Calculations on Liᵢ in a-Al₄₂.₈₆N₁₄.₂₉O₄₂.₈₆ with DFT-HSE06 (remark: this method failed its lab check in oxides; a learned potential made the glass; often metastable; the carrier often lies away from the defect) yield a standard deviation of the (+1/0) trap level above EV among sites of 0.49 eV.
Calculations on Au_{Al} in a-Al₅₀N₅₀ with DFT-HSE06 (remark: this method failed its lab check in oxides; a learned potential made the glass) yield a standard deviation of the (+1/0) trap level above EV among sites of 0.16 eV, a standard deviation of the (0/-1) trap level above EV among sites of 0.30 eV, a standard deviation of the (-1/-2) trap level above EV among sites of 0.38 eV and a standard deviation of the (0/-2) trap level above EV among sites of 0.31 eV.
With DFT-HSE06, we obtain for Cd_{Al} in a-Al₄₀O₆₀ (remark: this method failed its lab check; a learned potential made the glass) a standard deviation of the (0/-1) trap level above EV among sites of 0.41 eV.
With DFT-HSE06, we obtain for Oᵢ in a-O₆₆.₆₇Ti₃₃.₃₃ (remark: this method failed its lab check; a learned potential made the glass) a standard deviation of the (+1/0) trap level above EV among sites of 0.26 eV, a standard deviation of the (0/-1) trap level above EV among sites of 0.24 eV, a standard deviation of the (-1/-2) trap level above EV among sites of 0.93 eV and a standard deviation of the (0/-2) trap level above EV among sites of 0.46 eV.